Calculated properties

MgZrZn in P4/nmm, +4.5% shear strain between [100] and [001] | PBEsol | density of states within about 0.2 eV of the Fermi energy 0.550 states/eV per atom | total energy per atom referenced to zero strain 7.039 meV atom⁻¹ | shear stress component 2.612 GPa
Cu6InSn in P-6m2 | HSE06 | density of states within about 0.2 eV of the Fermi energy 0.243 states/eV per atom
Ta2NbMo5 in C2/m | HSE06 | density of states within about 0.2 eV of the Fermi energy 0.411 states/eV per atom | G_VRH 81.60 GPa | E_Hill 221.1 GPa | Poisson's ratio (Voigt–Reuss–Hill average) 0.355 | polycrystalline P-wave velocity 5.503 km/s | transverse sound velocity vt of the polycrystalline aggregate 2.610 km/s
Mn2CoPt2Pd3 in Amm2 | MS-B86bl | density of states within about 0.2 eV of the Fermi energy 0.548 states/eV per atom | spin polarisation of the electronic states near the Fermi level 3.77 % | max. atomic spin moment ms 3.895 μB
TaNb7 in P4/mmm | PBEsol | density of states within about 0.2 eV of the Fermi energy 1.498 states/eV per atom
tellurium in Pm-3m, 4.5 GPa | LDA | density of states within about 0.2 eV of the Fermi energy 0.511 states/eV per atom | average Fermi velocity 16.73 10⁵ m/s | Drude plasma energy ħω_p averaged over directions 11.42 eV | ρ0λ averaged over transport directions 6.346 10⁻¹⁶ Ω m²
Y2CoMnCSi2 in Cm, -2% axial strain in the [001] direction | PBEsol | density of states within about 0.2 eV of the Fermi energy 0.438 states/eV per atom | total energy per atom referenced to zero strain 3.394 meV atom⁻¹ | uniaxial stress σ (positive in tension) -3.800 GPa
La5Pt2 in C2/c, (001)-oriented surface, 3.6-Å-thick slab | PBEsol | density of states within about 0.2 eV of the Fermi energy 1.684 states/eV per atom
MgLu3O in Pm-3m, +2% (111) biaxial strain | r2SCAN | density of states within about 0.2 eV of the Fermi energy 0.511 states/eV per atom | total energy per atom referenced to zero strain 9.210 meV atom⁻¹ | half-trace of the in-plane stress tensor (compression negative) 3.479 GPa
Ti2CrMo in P4/mmm, on the lattice of V2CrMo | PBEsol | density of states within about 0.2 eV of the Fermi energy 1.447 states/eV per atom | average Fermi velocity 3.900 10⁵ m/s | spin polarisation of the electronic states near the Fermi level -13.23 % | max. atomic spin moment ms 0.814 μB
ZrTiSe3Te in Cm, at 3 GPa | TM | density of states within about 0.2 eV of the Fermi energy 0.223 states/eV per atom
Mo2Co3Si4 in Imm2 | r2SCAN | density of states within about 0.2 eV of the Fermi energy 0.743 states/eV per atom
Hf4Mn in I4/m, in the Ta4Mn lattice | r2SCAN+rVV10 | density of states within about 0.2 eV of the Fermi energy 0.831 states/eV per atom
LaErCu2Si2 in P-3m1 | HISS | density of states within about 0.2 eV of the Fermi energy 0.195 states/eV per atom | spin polarisation of the electronic states near the Fermi level 12.16 % | max. atomic spin moment ms 3.024 μB
V4Pt5Pd in P4/mmm | LDA | density of states within about 0.2 eV of the Fermi energy 0.779 states/eV per atom
BaCuAlSi2 in I-4m2, -0.8% uniaxial strain along [001] | HSE06 | density of states within about 0.2 eV of the Fermi energy 0.149 states/eV per atom | total energy per atom referenced to zero strain 0.346 meV atom⁻¹ | uniaxial stress σ (positive in tension) -0.805 GPa
RuN2 in Pnnm, +1.5% uniaxial strain along [001] | r2SCAN-L (remark: doubtful: the average over energy may be far from the value at the Fermi level itself, and can even change the other way) | density of states within about 0.2 eV of the Fermi energy 0.419 states/eV per atom
Na6MgSn2 in C2/m, (010)-oriented surface, 10.9-Å-thick slab | LDA | density of states within about 0.2 eV of the Fermi energy 0.196 states/eV per atom
Ti4RuCo4Ni in P4/mmm | PBEsol | density of states within about 0.2 eV of the Fermi energy 0.974 states/eV per atom
Tl2AsBi in I-42d | AM05 | density of states within about 0.2 eV of the Fermi energy 0.176 states/eV per atom
TaNbCSe2, 2D sheet, two monolayers stacked with a 180° twist, selenium above niobium | LDA | density of states within about 0.2 eV of the Fermi energy 0.229 states/eV per atom
alpha-Sr2VO4 in I4/mmm, +2% (001) biaxial strain | PBEsol | density of states within about 0.2 eV of the Fermi energy 0.400 states/eV per atom | spin polarisation of the electronic states near the Fermi level 84.10 % | max. atomic spin moment ms 0.635 μB | total energy per atom referenced to zero strain 8.915 meV atom⁻¹ | half-trace of the in-plane stress tensor (compression negative) 4.949 GPa
FeRh2In in P4/mmm, 3 GPa | LDA | density of states within about 0.2 eV of the Fermi energy 1.014 states/eV per atom | average Fermi velocity 2.032 10⁵ m/s | spin polarisation of the electronic states near the Fermi level -72.67 % | max. atomic spin moment ms 3.036 μB
Cd3Pt4Hg in I4/mmm | SCAN+rVV10 | density of states within about 0.2 eV of the Fermi energy 0.259 states/eV per atom